With r²SCAN+U shifted to the HSE06 gap, we obtain for NaCr2MoF8 (C2/m) a refractive index extrapolated to infinite wavelength of 1.53, an ε_∞ of 2.36, a real part of the complex refractive index at 589 nm of 1.55, a long-wavelength refractive-index anisotropy of 0.029, a birefringence at 589 nm of 0.034 and a constringence of 34.